DFT results

Co5Zr (F-43m) was studied in DFT (PBEsol), where its volume of the conventional unit cell equals 291.0 Å³ and its number of formula units Z equals 4.
Within PBEsol+D3, SrGeF (R-3m) is found to have a volume of the conventional unit cell (hexagonal axes, 18 atoms) of 367.0 Å³ and a volume per atom of 20.39 Å³.
Within DFT (PBE), ordered Zr0.5Ti0.5N (R-3m) is found to have a volume of the conventional unit cell (hexagonal axes, 24 atoms) of 260.8 Å³ and a volume per atom of 10.87 Å³.
Within DFT (PBEsol), SrCu2O3 (Cmmm) is found to have a volume of the conventional unit cell (12 atoms) of 156.1 Å³.
GaNiV (P-6m2) was studied in r2SCAN meta-GGA, where its volume of the conventional unit cell (3 atoms) equals 37.75 Å³.
PdCoSr2O5 (Cmc21) was studied in r²SCAN+U, where its volume of the conventional unit cell equals 466.9 Å³ and its number of formula units Z equals 4.
Pt12W (Im-3) was studied in MACE-MPA-0 (machine-learned potential), where its volume of the conventional unit cell (Z = 2) equals 422.2 Å³ and its volume per atom equals 16.24 Å³.
Within PET-OMat-S (machine-learned potential), FeMn3Si4 (R3) is found to have a volume of the conventional unit cell (hexagonal axes, 24 atoms) of 272.5 Å³.
Within r2SCAN meta-GGA, Mo3TiNa2O12 (R3) is found to have a volume of the conventional unit cell (hexagonal axes, Z = 3) of 671.2 Å³.
ordered HfS0.5Se1.5 (P21/m) was studied in rVV10, where its volume of the conventional unit cell equals 301.1 Å³ and its number of atoms in the cell equals 12.
SnCaLi2GeTe4 (Cm) was studied in HSEsol, where its volume of the conventional unit cell (Z = 2) equals 488.3 Å³.
Within EAM (force field), Co2PtNi3 (R-3m) is found to have a volume of the conventional unit cell (hexagonal axes, Z = 6) of 407.6 Å³.
Within r2SCAN meta-GGA, SrNiBN (P4/nmm) is found to have a volume of the conventional unit cell of 105.2 Å³, a number of atoms in the cell of 8 and a volume per atom of 13.15 Å³.
NaMgAu5 (I-4m2) was studied in r2SCAN meta-GGA, where its volume of the conventional unit cell equals 264.2 Å³, its number of formula units Z equals 2 and its volume per atom equals 18.87 Å³.
NiPt2Cu4 (R3m) was studied in SevenNet-0 (machine-learned potential), where its volume of the conventional unit cell (hexagonal axes) equals 274.3 Å³, its number of atoms in the cell equals 21 and its volume per atom equals 13.06 Å³.
BiInPd2Ti2 (I-42d) was studied in r2SCAN meta-GGA, where its volume of the conventional unit cell (Z = 4) equals 487.0 Å³.
Np3Te4 (I-43d) was studied in DFT-LDA, where its volume of the conventional unit cell (28 atoms) equals 740.6 Å³ and its volume per atom equals 26.45 Å³.
ordered Sr0.5Ca0.5ZrO3 (P21/m) was studied in r2SCAN meta-GGA, where its volume of the conventional unit cell equals 268.4 Å³ and its number of atoms in the cell equals 20.
calcium selenate (I-4) was studied in DFT (PBEsol), where its volume of the conventional unit cell (12 atoms) equals 304.0 Å³.
Co2Sb3As3 (R-3) was studied in r²SCAN+rVV10, where its volume of the conventional unit cell (hexagonal axes) equals 1910 Å³ and its number of formula units Z equals 12.
Within HSE06 hybrid DFT, GaNiZr4 (P4/mcc) is found to have a volume of the conventional unit cell of 232.6 Å³, a number of atoms in the cell of 12 and a volume per atom of 19.39 Å³.
LiSrP (P63/mmc) was studied in MACE-MPA-0 (machine-learned potential), where its volume of the conventional unit cell equals 134.3 Å³ and its number of atoms in the cell equals 6.
Within MACE-MPA-0 (machine-learned potential), Mg2Hg3Se4Te (Imm2) is found to have a volume of the conventional unit cell of 616.7 Å³ and a number of formula units Z of 2.
half-Heusler RhTiSb was studied in r2SCAN meta-GGA, where its volume of the conventional unit cell (12 atoms) equals 227.8 Å³.